Computed values

| Crystal | Symmetry | Functional | Mean distance from Pt to its 8 nearest neighbours [Å] | Mean distance from Co to its 8 nearest neighbours [Å] |
|---|---|---|---|---|
| Ir2CoPtGe4Si4 | P2/m | PBEsol | 2.532 | 2.382 |